Calculated properties

Task: estimate the r2SCAN, intrinsic part, bands filled at 300 K result for Pd8Ge (Cmmm).
Answer: spin Hall conductivity (r2SCAN) 562 ħ/e S/cm and r2SCAN spin Hall conductivity with spin polarization parallel to the spin current 335 ħ/e S/cm